We ran r2SCAN on Sr2RhSbO6 in P2_1/c (remark: without LO-TO splitting) and found that its highest zone-center phonon is 718 cm⁻¹.